First-principles data

| compound | functional | conventional cell volume [Å³] | number of formula units Z |
|---|---|---|---|
| layered hexagonal ScN | PBE | 54.34 | 2 |